First-principles data

At the DFT (r2SCAN) level, orthorhombic Pt$_{2}$Pd$_{2}$Ta$_{3}$ (space group Cmmm) shows a formation energy of -0.5 eV atom⁻¹. According to DFT (r2SCAN), rhombohedral Al$_{2}$CuLi$_{2}$ (space group R$\bar{3}$m) has a formation energy of -0.3 eV atom⁻¹. According to DFT (r2SCAN), monoclinic AuPd$_{3}$Ba$_{6}$ (space group P2$_{1}$/m) has a formation energy of -0.5 eV atom⁻¹. At the SevenNet-0 (machine-learned potential) level, monoclinic CaOF (space group C2/m) shows a formation energy of -2.9 eV atom⁻¹. At the r²SCAN+rVV10 level, triclinic C$_{15}$H$_{20}$O$_{4}$S (space group P$\bar{1}$) shows a formation energy of -0.2 eV atom⁻¹. At the r²SCAN+rVV10 level, RbGdS2 (space group R-3m) shows a formation energy of -2.1 eV atom⁻¹. According to hybrid DFT (HSE06), delafossite CuInO2 (space group R-3m) has a formation energy of -1.2 eV atom⁻¹. At the DFT (r2SCAN) level, monoclinic AlB$_{3}$Sb$_{3}$As (space group Pm) shows a formation energy of 0.3 eV atom⁻¹. At the PET-OMat-S (machine-learned potential) level, trigonal Ni$_{2}$LaMgGe$_{2}$ (space group P$\bar{3}$m1) shows a formation energy of -0.6 eV atom⁻¹. At the PET-OMat-S (machine-learned potential) level, tetragonal CuRh$_{4}$Mo (space group I422) shows a formation energy of 0.2 eV atom⁻¹. According to r²SCAN+rVV10, BaCuAl (space group P4/nmm) has a formation energy of -0.2 eV atom⁻¹. At the DFT (r2SCAN) level, cubic Mn$_{2}$ZnS$_{4}$ (space group Fd$\bar{3}$m) shows a formation energy of -0.9 eV atom⁻¹. According to vdW-DF2, hexagonal Pb$_{3}$Y$_{5}$ (space group P6$_{3}$/mcm) has a formation energy of -0.5 eV atom⁻¹. Experimentally, it has a formation enthalpy of -535.2 kJ/mol (direct isoperibol calorimetry). According to DFT-LDA, cubic PtRhGe (space group F$\bar{4}$3m) (remark: doubtful: it includes the strain energy of another functional's geometry) has a formation energy of -0.5 eV atom⁻¹. According to DFT (r2SCAN), Sc7Si3 (space group Pnma) has a formation energy of -0.6 eV atom⁻¹. According to DFT (r2SCAN), tetragonal Au$_{5}$AgCa$_{4}$ (space group P4/mmm) has a formation energy of -0.7 eV atom⁻¹. At the DFT (r2SCAN) level, trigonal ScMn$_{2}$O$_{6}$ (space group P$\bar{3}$1m) shows a formation energy of -2.4 eV atom⁻¹. At the DFT (r2SCAN) level, orthorhombic Zn$_{2}$LiNaK$_{2}$Se$_{4}$ (space group C222) shows a formation energy of -1.2 eV atom⁻¹. At the DFT (r2SCAN) level, PuAu2Zn (space group R-3m) shows a formation energy of -0.4 eV atom⁻¹. At the r²SCAN+rVV10 level, tetragonal Tl$_{2}$RbCsCl$_{8}$ (space group I$\bar{4}$) shows a formation energy of -1.4 eV atom⁻¹. At the r²SCAN+rVV10 level, rhombohedral Y$_{3}$La$_{5}$Sb$_{8}$ (space group R$\bar{3}$m) shows a formation energy of -1.5 eV atom⁻¹. At the hybrid DFT (HSE06) level, monoclinic Nb$_{6}$Ti$_{2}$C$_{4}$AsP$_{3}$ (space group Cm) (remark: doubtful: it includes the strain energy of another functional's geometry) shows a formation energy of -1.0 eV atom⁻¹. According to r²SCAN+U, monoclinic CuCsAsO$_{4}$ (space group C2/m) has a formation energy of -1.5 eV atom⁻¹. At the DFT (r2SCAN) level, a randomly substituted solid solution of Y$_{0.238}$La$_{0.762}$OF (space group P4/nmm) shows a formation energy of -4.2 eV atom⁻¹.